DFT results

C6H7NO3 (P21/m) by r2SCAN+rVV10 -> mean Bader basin volume (C) 8.6 Å³, mean Bader basin volume (H) 6.0 Å³, mean Bader basin volume (O) 14.1 Å³, mean Bader basin volume (N) 15.0 Å³
BaBe2SnCl8 (R-3) by r2SCAN+rVV10 -> mean Bader basin volume (Ba) 27.4 Å³, mean Bader basin volume (Be) 1.8 Å³, mean Bader basin volume (Sn) 22.1 Å³, mean Bader basin volume (Cl) 29.0 Å³
CsPb2NpCl8 (P-1) by r2SCAN+U -> mean Bader basin volume (Cs) 37.6 Å³, mean Bader basin volume (Pb) 26.7 Å³, mean Bader basin volume (Np) 21.4 Å³, mean Bader basin volume (Cl) 34.9 Å³
V5CoRu6 (Cmmm) by r²SCAN -> mean Bader basin volume (V) 9.2 Å³, mean Bader basin volume (Co) 10.8 Å³, mean Bader basin volume (Ru) 17.1 Å³
ScHf (P-6m2) by r²SCAN -> mean Bader basin volume (Sc) 14.5 Å³, mean Bader basin volume (Hf) 31.9 Å³
CuAu2Br6 (P21/c) by r2SCAN+rVV10 -> mean Bader basin volume (Cu) 12.7 Å³, mean Bader basin volume (Au) 22.7 Å³, mean Bader basin volume (Br) 30.7 Å³
C11H9ClN2 (P-1) by r2SCAN+rVV10 -> mean Bader basin volume (C) 10.1 Å³, mean Bader basin volume (H) 6.1 Å³, mean Bader basin volume (N) 14.6 Å³, mean Bader basin volume (Cl) 29.6 Å³
C28H32Cl2MnN8O2 (P-1) by r2SCAN+rVV10 -> mean Bader basin volume (N) 12.4 Å³, mean Bader basin volume (H) 5.7 Å³, mean Bader basin volume (Mn) 10.4 Å³, mean Bader basin volume (C) 9.9 Å³, mean Bader basin volume (O) 18.6 Å³, mean Bader basin volume (Cl) 37.3 Å³